Simulation summary

At the r2SCAN with HSE06 band edges level, the N_{O} defect in tetragonal BaO2 [#139] shows a number of unpaired electrons (q = +1) of 0.00, a number of unpaired electrons (q = 0) of 1 and a number of unpaired electrons (q = -1) of 0.00.
At the r2SCAN+rVV10 with HSE06 band edges level, the N_{Se} defect in SnSiSe3 [#14] (Wyckoff 4e, x = 0.51, y = 0.72, z = 0.81) (remark: further charges may be stable) shows a number of unpaired electrons (q = 0) of 1 and a number of unpaired electrons (q = -1) of 0.00.
According to r2SCAN with HSE06 band edges, the Re_{Al} defect in α-Al2O3 [#167] has a number of unpaired electrons (q = -2) of 0.00.
According to r2SCAN with HSE06 band edges, the Ba_{i} defect in BaSi4O9 [#188] (remark: further charges may be stable) has a number of unpaired electrons (q = +2) of 0.00 and a number of unpaired electrons (q = +1) of 1.
According to r2SCAN with HSE06 band edges, P on Ga's site in In3GaP4 [P-43m] has a number of unpaired electrons (q = +2) of 0.00, a number of unpaired electrons (q = +1) of 1 and a number of unpaired electrons (q = 0) of 0.00.
At the r2SCAN with HSE06 band edges level, Mn on Y's site in Y2(CN2)3 [R-3c] shows a number of unpaired electrons (q = +1) of 3, a number of unpaired electrons (q = 0) of 4 and a number of unpaired electrons (q = -1) of 5.
According to r2SCAN with HSE06 band edges, the La_{Sr} defect in Sr3B6O11F2 [#4] (on the 2a site, fractional coordinates 0.45, 0.16, 0.95) has a number of unpaired electrons (q = +1) of 0.00, a number of unpaired electrons (q = 0) of 1 and a number of unpaired electrons (q = -1) of 0.00.
At the r2SCAN with HSE06 band edges level, W vacancy in Sr3WN4 [Pmn21] shows a number of unpaired electrons (q = -3) of 1.
According to r2SCAN with HSE06 band edges, a vanadium antisite on the Zn site in BaZn3V2O8(OH)2 [#166] (remark: By its imaginary polar vibration the perfect crystal would distort at 0 K, and these numbers are for the undistorted form) has a number of unpaired electrons (q = +3) of 0.00, a number of unpaired electrons (q = +2) of 1, a number of unpaired electrons (q = +1) of 2, a number of unpaired electrons (q = 0) of 3 and a number of unpaired electrons (q = -1) of 4.
According to r2SCAN with HSE06 band edges, the Na_{Ba} defect in NaBa3TaO6 [#167] has a number of unpaired electrons (q = +1) of 0.00, a number of unpaired electrons (q = 0) of 1 and a number of unpaired electrons (q = -1) of 0.00.
At the r2SCAN with HSE06 band edges level, the Vac_{La} defect in LaSb3O9 [#63] shows a number of unpaired electrons (q = +1) of 0.00, a number of unpaired electrons (q = -1) of 0.00, a number of unpaired electrons (q = -2) of 1 and a number of unpaired electrons (q = -3) of 0.00.
At the r2SCAN+rVV10 with HSE06 band edges level, the Vac_{Se} defect in Mo2SeS3 [#187] shows a number of unpaired electrons (q = 0) of 0.00, a number of unpaired electrons (q = -1) of 1 and a number of unpaired electrons (q = -2) of 0.00.
At the r2SCAN+rVV10 with HSE06 band edges level, the Mg_{In} defect in SrIn2S4 [#70] (site multiplicity 32, Wyckoff letter h, frac. coords 0.09 0 0.95) (remark: further charges may be stable) shows a number of unpaired electrons (q = 0) of 1 and a number of unpaired electrons (q = -1) of 0.00.
At the r2SCAN with HSE06 band edges level, the Cu_{Zn} defect in ZnSe (remark: further charges may be stable) shows a number of unpaired electrons (q = 0) of 1 and a number of unpaired electrons (q = -1) of 0.00.
According to r2SCAN with HSE06 band edges, the Cl_{O} defect in BaSO4 [#62] (on the 4c site with fractional coordinates (0.19, 0.25, 0.55)) has a number of unpaired electrons (q = +1) of 0.00, a number of unpaired electrons (q = 0) of 1 and a number of unpaired electrons (q = -1) of 0.00.
At the r2SCAN with HSE06 band edges level, the Mn_{Zr} defect in Ba2ZrTiO6 [#225] (remark: further charges may be stable) shows a number of unpaired electrons (q = +3) of 4, a number of unpaired electrons (q = +2) of 1, a number of unpaired electrons (q = 0) of 3, a number of unpaired electrons (q = -1) of 4 and a number of unpaired electrons (q = -2) of 5.